formula & space group & system & functional & remark & result \\
\hline
Tl2Ba3UO9 & P-3m1 & - & r2SCAN shifted to the HSE06 gap & - & computed absorption onset relative to the band gap 0.46 eV; photon energy hν at the 10 per micron onset of direct absorption 3.56 eV; direct absorption coefficient at 589 nm 0.00 per μm; limiting efficiency of a 0.5-micrometre-thick solar cell based on the direct absorption spectrum 6.4 % \\
Ca2CuAl7 & P-4m2, No. 115 & - & r²SCAN & metallic, and in good metals electrons carry most of the heat & ratio of bulk to shear moduli (K/G) 1.60; longitudinal sound velocity 6.58 km s⁻¹; transverse sound velocity 3.84 km s⁻¹; average sound speed v_avg 4.26 km s⁻¹; T_Debye 467 K; minimum lattice thermal conductivity κ_min 1.1 W m-1 K-1 \\
Ca2In3GaTe8 & Pm, No. 6 & +3.6% biaxial strain in the (010) plane, other dimensions held & HSE06 & - & wavenumber of the lowest-lying optical phonon at the Brillouin zone centre (negative if imaginary) 22.44 1/cm \\
largely disordered Zr3Cd gate on a-ZrO2, interfacial oxygen 7 nm⁻² & - & - & r2SCAN with HSE06 band edges & a learned potential made the glass; doubtful & p-type Schottky barrier 4.197 eV \\